Pb₂NbO₂(SeO₃)₂Cl (P2₁), oxygen-on-chlorine antisite defect, at the chemical potential limit most favorable to the defect / r2SCAN with HSE06 band edges (remark: further charges may be stable) / formation energy at the VBM for charge state +1 1.02 eV / formation energy at the VBM for charge state 0 1.71 eV / formation energy at the VBM for charge state -1 3.14 eV